{"formula": "double perovskite strontium copper tellurate", "xc": "spin-polarised G0W0@HSE06 (with r²SCAN+U's spin-orbit coupling added)", "splitting of the conduction edge between the spins by G0W0 from HSE06 with spin-orbit coupling [eV]": 0.00, "band gap by G0W0 from HSE06 with spin-orbit coupling [eV]": 4.64, "margin from the conduction edge up to the lowest empty d level by G0W0 from HSE06 with spin-orbit coupling [eV]": 0.00}